Simulation summary

OFR2 run on tetragonal BaCdPt in P4/nmm, -1.2% (001) biaxial strain finished: density of states within about 0.2 eV of the Fermi level = 0.318 states/eV per atom
r2SCAN run on orthorhombic Fe₂B₇ in Pbam, neutral Fe vacancy, 4g (0.11, 0.97, 0), iron-rich growth finished: defect formation energy = 1.40 eV